First-principles data

| crystal | symmetry | system | theory | remark | result |
|---|---|---|---|---|---|
| rhombohedral InSe | - | - | PET-OMAD-S+D3(BJ) (machine-learned potential) | - | frequency of the lowest Γ-point optical mode (negative values denote imaginary frequencies) 30.48 cm-1 |
| c-Si | - | carbon–chlorine defect pair (C$_\text{Si}$–Cl$_\text{i}$) | HSE06 | - | total magnetic moment in charge state +1 0 μ_B; total magnetic moment in charge state -1 0 μ_B |
| CsNdS$_{2}$ | No. 194 | - | r2SCAN+rVV10 | - | mean Cs on-site force constant 37 N/m; mean Nd on-site force constant 125 N/m; mean S on-site force constant 84 N/m |
| Ni$_{2}$Pd$_{3}$Pt$_{3}$ | No. 71 | - | r2SCAN | - | average Bader charge of Ni 0.43 e; average Bader charge of Pd 0.02 e; average Bader charge of Pt -0.30 e |
| Sc$_{3}$RuIr$_{2}$Ge$_{3}$ | No. 38 | - | r2SCAN | - | volume per atom 16.3 Å^3/atom |
| LuScO$_{2}$S | No. 99 | - | PBEsol | doubtful: two programs disagree under PBEsol | κ$_{ph}$ ∥ c at 300 K 6.889 W/(m K) |
| Y2Ag2TeSSe2 | Cm | - | MACE-MPA-0 (machine-learned potential) | - | enthalpy of formation -1.19 eV/atom |
| RbUH$_{2}$Br$_{8}$ | No. 2 | - | r2SCAN+rVV10 | - | J$_{s}$ 0.029 T |
| Ca$_{10}$VO$_{4}$(PO$_{4}$)$_{5}$F$_{2}$ | No. 6 | - | r2SCAN | - | hole effective mass along b 11 m0; effective mass of holes at 9° to the bc-plane normal 30 m0 |
| MoTlOF$_{2}$ | No. 74 | chemically ordered, Imma | BLYP | - | electronic DOS in a window of about ±0.4 eV centered on the Fermi energy 0.498 states/eV per atom |
| CaCrO$_{2}$ | No. 123 | - | PBEsol | not the ground state | electronic DOS in a window of about ±0.2 eV centered on the Fermi energy 0.763 states/eV per atom; average Fermi velocity 2.289 10⁵ m/s; spin polarisation near the Fermi level 54.78 %; highest spin moment of any atom 2.454 μ_B |
| SrRuP | P4/nmm | - | r2SCAN+rVV10 | - | V$_{zz}$ at the Sr nucleus -5.81 ×10²¹ V/m²; electric field gradient asymmetry η at the strontium nucleus 0.00; magnitude of C$_{Q}$(Sr) 42.9 MHz; highest pure quadrupole resonance frequency of strontium 7.15 MHz; V$_{zz}$ at the Ru nucleus 4.95 ×10²¹ V/m²; electric field gradient asymmetry η at the ruthenium nucleus 0.00 |